Within vdW-DF-cx, β-BaCu2S2 (+1.5% strain along the [110] axis, no transverse cell relaxation) is found to have a lowest optical-branch frequency at the BZ center (negative for an imaginary mode) of 77.57 1/cm.
orthorhombic K2PbSb2 (No. 72) was studied in r²SCAN, where its lowest optical-branch frequency at the BZ center (negative for an imaginary mode) equals 32.74 1/cm.
Within EAM (force field), rhombohedral Ta2W4Mo (No. 166) (uniaxial strain ∥ [0001]: +1.6%) is found to have a lowest optical-branch frequency at the BZ center (negative for an imaginary mode) of 115.0 1/cm.
orthorhombic Nb2Sn (No. 65) (in the Hf2Sn lattice) was studied in HSE, where its lowest optical-branch frequency at the BZ center (negative for an imaginary mode) equals 74.83 1/cm.